Simulation summary

Task: estimate the OFR2 result for HfW3C2N2 [R-3m].
Answer: conventional cell volume (hexagonal axes, Z = 3) 257.0 Å³